First-principles data

r2SCAN+U predicts that CrPaO4 (Pbcn, orthorhombic) has a principal component of the electric field gradient at the chromium site of -0.75 ×10²¹ V/m², a Cr-site field-gradient asymmetry parameter of 0.62, a Cr NQCC (absolute value) of 2.71 MHz and a highest Cr NQR frequency of 1.44 MHz.
r2SCAN meta-GGA predicts that Pt15Zn4Sb (P4/mmm, tetragonal) has a principal component of the electric field gradient at the antimony site of 6.84 ×10²¹ V/m², a Sb-site field-gradient asymmetry parameter of 0.00, a Sb NQCC (absolute value) of 89.9 MHz and a highest Sb NQR frequency of 27.0 MHz.
r2SCAN meta-GGA predicts that SrRhCuSi2 (I-4m2, tetragonal) has a principal component of the electric field gradient at the strontium site of -1.65 ×10²¹ V/m², a Sr-site field-gradient asymmetry parameter of 0.00, a Sr NQCC (absolute value) of 12.1 MHz, a highest Sr NQR frequency of 2.02 MHz, a principal component of the electric field gradient at the rhodium site of -3.06 ×10²¹ V/m² and a Rh-site field-gradient asymmetry parameter of 0.00.
r2SCAN meta-GGA gives MgAg2Ga (P4/mmm) a principal component of the electric field gradient at the gallium site of -3.81 ×10²¹ V/m², a Ga-site field-gradient asymmetry parameter of 0.00, a Ga NQCC (absolute value) of 15.7 MHz and a highest Ga NQR frequency of 7.87 MHz.
r2SCAN meta-GGA gives CuAsP (P2_1/c, monoclinic) a principal component of the electric field gradient at the copper site of 4.51 ×10²¹ V/m², a Cu-site field-gradient asymmetry parameter of 0.54, a Cu NQCC (absolute value) of 24.0 MHz, a highest Cu NQR frequency of 12.5 MHz, a principal component of the electric field gradient at the arsenic site of -23.0 ×10²¹ V/m² and an As-site field-gradient asymmetry parameter of 0.65.
r2SCAN+rVV10 gives ordered Cs0.5Rb0.5ZnAs (P-3m1, trigonal) a principal component of the electric field gradient at the arsenic site of -6.26 ×10²¹ V/m², an As-site field-gradient asymmetry parameter of 0.00, an As NQCC (absolute value) of 47.1 MHz and a highest As NQR frequency of 23.5 MHz.
r2SCAN meta-GGA gives ordered ZrZnGa0.5Al0.5 (P-6m2, hexagonal) a principal component of the electric field gradient at the zirconium site of -10.6 ×10²¹ V/m², a Zr-site field-gradient asymmetry parameter of 0.00, a Zr NQCC (absolute value) of 45.3 MHz, a highest Zr NQR frequency of 13.6 MHz, a principal component of the electric field gradient at the gallium site of 5.35 ×10²¹ V/m² and a Ga-site field-gradient asymmetry parameter of 0.00.
r2SCAN+rVV10 predicts that In4Se3S2 (C2/m, monoclinic) has a principal component of the electric field gradient at the sulfur site of -3.40 ×10²¹ V/m², a S-site field-gradient asymmetry parameter of 0.92, a S NQCC (absolute value) of 5.71 MHz and a highest S NQR frequency of 3.23 MHz.
r2SCAN+rVV10 predicts that Rb3Sc2PaTe6 (C2/m, monoclinic) has a principal component of the electric field gradient at the scandium site of -0.41 ×10²¹ V/m², a Sc-site field-gradient asymmetry parameter of 0.93, a Sc NQCC (absolute value) of 2.16 MHz and a highest Sc NQR frequency of 0.420 MHz.
r2SCAN meta-GGA gives BaCu4Zn9 (I4/mcm, tetragonal) a principal component of the electric field gradient at the copper site of -1.37 ×10²¹ V/m², a Cu-site field-gradient asymmetry parameter of 0.76, a Cu NQCC (absolute value) of 7.30 MHz and a highest Cu NQR frequency of 3.99 MHz.
r2SCAN meta-GGA gives Ba7Au4P (Cm, monoclinic) a principal component of the electric field gradient at the phosphorus site of -0.73 ×10²¹ V/m² and a P-site field-gradient asymmetry parameter of 0.57.
r2SCAN+U+rVV10 predicts that PbMoBr6 (C2/m, monoclinic) has a principal component of the electric field gradient at the lead site of -10.9 ×10²¹ V/m², a Pb-site field-gradient asymmetry parameter of 0.12, a principal component of the electric field gradient at the molybdenum site of 2.59 ×10²¹ V/m², a Mo-site field-gradient asymmetry parameter of 0.26, a Mo NQCC (absolute value) of 1.38 MHz and a highest Mo NQR frequency of 0.408 MHz.
r2SCAN meta-GGA predicts that Fe2NiPt3 (Cmmm, orthorhombic) has a principal component of the electric field gradient at the iron site of 0.63 ×10²¹ V/m², a principal component of the electric field gradient at the nickel site of -0.94 ×10²¹ V/m², a Ni-site field-gradient asymmetry parameter of 0.71, a Ni NQCC (absolute value) of 3.67 MHz and a highest Ni NQR frequency of 1.98 MHz.
r2SCAN meta-GGA predicts that SrAu5Si2 (Immm, orthorhombic) has a principal component of the electric field gradient at the strontium site of 2.60 ×10²¹ V/m², a Sr-site field-gradient asymmetry parameter of 0.78, a Sr NQCC (absolute value) of 19.1 MHz, a highest Sr NQR frequency of 3.03 MHz, a principal component of the electric field gradient at the silicon site of 3.57 ×10²¹ V/m² and a Si-site field-gradient asymmetry parameter of 0.55.
r2SCAN+rVV10 predicts that Fr2Cu2VTe4 (C222) has a principal component of the electric field gradient at the tellurium site of 10.9 ×10²¹ V/m² and a Te-site field-gradient asymmetry parameter of 0.48.
r2SCAN meta-GGA predicts that LaYB12 (Fm-3m, cubic) has a principal component of the electric field gradient at the lanthanum site of 0.00 ×10²¹ V/m², a principal component of the electric field gradient at the yttrium site of 0.00 ×10²¹ V/m², a principal component of the electric field gradient at the boron site of -1.10 ×10²¹ V/m², a B-site field-gradient asymmetry parameter of 0.06, a B NQCC (absolute value) of 1.08 MHz and a highest B NQR frequency of 0.539 MHz.
r2SCAN meta-GGA gives NaCoVSe3 (P2_1/m, monoclinic) a principal component of the electric field gradient at the sodium site of 0.54 ×10²¹ V/m², a Na-site field-gradient asymmetry parameter of 0.38, a Na NQCC (absolute value) of 1.35 MHz, a highest Na NQR frequency of 0.693 MHz, a principal component of the electric field gradient at the cobalt site of -3.53 ×10²¹ V/m² and a Co-site field-gradient asymmetry parameter of 0.86.
r2SCAN meta-GGA predicts that Pd6AuSn (C2/m) has a principal component of the electric field gradient at the tin site of -1.87 ×10²¹ V/m² and a Sn-site field-gradient asymmetry parameter of 0.79.
r2SCAN meta-GGA gives GdYW2Si2C (Cm, monoclinic) a principal component of the electric field gradient at the carbon site of -3.32 ×10²¹ V/m² and a C-site field-gradient asymmetry parameter of 0.51.
r2SCAN meta-GGA predicts that AgAu2Zn2 (C2/m, monoclinic) has a principal component of the electric field gradient at the silver site of 6.84 ×10²¹ V/m², an Ag-site field-gradient asymmetry parameter of 0.22, a principal component of the electric field gradient at the zinc site of -1.23 ×10²¹ V/m², a Zn-site field-gradient asymmetry parameter of 0.84, a Zn NQCC (absolute value) of 3.63 MHz and a highest Zn NQR frequency of 0.986 MHz.
r2SCAN meta-GGA gives CoNi2InB (P4/mmm) a principal component of the electric field gradient at the cobalt site of -3.54 ×10²¹ V/m², a Co-site field-gradient asymmetry parameter of 0.00, a Co NQCC (absolute value) of 36.0 MHz, a highest Co NQR frequency of 7.71 MHz, a principal component of the electric field gradient at the nickel site of -1.20 ×10²¹ V/m² and a Ni-site field-gradient asymmetry parameter of 0.59.
r2SCAN meta-GGA predicts that PdCu3Au3 (R-3, rhombohedral) has a principal component of the electric field gradient at the palladium site of 0.81 ×10²¹ V/m², a Pd-site field-gradient asymmetry parameter of 0.00, a Pd NQCC (absolute value) of 13.0 MHz, a highest Pd NQR frequency of 3.89 MHz, a principal component of the electric field gradient at the copper site of 1.46 ×10²¹ V/m² and a Cu-site field-gradient asymmetry parameter of 0.68.
r2SCAN meta-GGA gives Sr6CuAu (P-31c) a principal component of the electric field gradient at the strontium site of -4.67 ×10²¹ V/m², a Sr-site field-gradient asymmetry parameter of 0.34, a Sr NQCC (absolute value) of 34.4 MHz, a highest Sr NQR frequency of 5.68 MHz, a principal component of the electric field gradient at the copper site of 0.36 ×10²¹ V/m² and a Cu-site field-gradient asymmetry parameter of 0.00.
r2SCAN+rVV10 gives Y2SnTe (I4_1/amd, tetragonal) a principal component of the electric field gradient at the yttrium site of -4.36 ×10²¹ V/m², an Y-site field-gradient asymmetry parameter of 0.85, a principal component of the electric field gradient at the tin site of -2.58 ×10²¹ V/m², a Sn-site field-gradient asymmetry parameter of 0.00, a principal component of the electric field gradient at the tellurium site of 3.57 ×10²¹ V/m² and a Te-site field-gradient asymmetry parameter of 0.00.